Computed values

Sc2NbRu3 (space group Cmmm) / r2SCAN, for the best-conducting or the mean polarisation (remark: above a zero of ε1 at 1.11 eV that is too damped to count) / Epl of the lowest plasmon mode (best-conducting or average polarization) 11.51 eV
Ca7Bi3O2 (space group Cmmm, orthorhombic) / r2SCAN, for the best-conducting or the mean polarisation (remark: above a zero of ε1 at 1.25 eV that is too damped to count) / Epl of the lowest plasmon mode (best-conducting or average polarization) 8.93 eV
Li2Cu5Zn5 (space group P3m1, trigonal) / r2SCAN, for the best-conducting or the mean polarisation (remark: above a zero of ε1 at 2.92 eV that is too damped to count) / Epl of the lowest plasmon mode (best-conducting or average polarization) 12.89 eV
Y4GaTe3 (space group P2/c, monoclinic) / r2SCAN+rVV10, for the best-conducting or the mean polarisation (remark: above a zero of ε1 at 0.72 eV that is too damped to count) / Epl of the lowest plasmon mode (best-conducting or average polarization) 15.52 eV
Zr2CN (space group R-3m, rhombohedral) / r2SCAN, for the best-conducting or the mean polarisation (remark: above a zero of ε1 at 2.10 eV that is too damped to count) / Epl of the lowest plasmon mode (best-conducting or average polarization) 15.39 eV
Ca4ZrIr (space group P4/nmm, tetragonal), wavelength: 633, thickness: 10 / PBEsol, for the best-conducting or the mean polarisation (remark: above a zero of ε1 at 2.39 eV that is too damped to count) / Epl of the lowest plasmon mode (best-conducting or average polarization) 10.26 eV
Li2Au2SnSb (space group P-4m2, tetragonal), wavelength: 633, thickness: 10 / PBEsol, for the best-conducting or the mean polarisation (remark: above a zero of ε1 at 2.72 eV that is too damped to count) / Epl of the lowest plasmon mode (best-conducting or average polarization) 11.61 eV
Na2Au2Zn (space group I4/mmm, tetragonal), wavelength: 633, thickness: 10 / PBEsol, for the best-conducting or the mean polarisation / Epl of the lowest plasmon mode (best-conducting or average polarization) 9.21 eV
MnNiAs (space group Pnma, orthorhombic) / r2SCAN, for the best-conducting or the mean polarisation (remark: above a zero of ε1 at 1.33 eV that is too damped to count) / Epl of the lowest plasmon mode (best-conducting or average polarization) 19.26 eV
Ta5Ga3B (space group P63/mcm) / r2SCAN, for the best-conducting or the mean polarisation (remark: above a zero of ε1 at 1.06 eV that is too damped to count) / Epl of the lowest plasmon mode (best-conducting or average polarization) 19.96 eV
Sc3Ni4Si4 (space group Immm, orthorhombic) / r2SCAN+rVV10, for the best-conducting or the mean polarisation (remark: above a zero of ε1 at 0.81 eV that is too damped to count) / Epl of the lowest plasmon mode (best-conducting or average polarization) 18.76 eV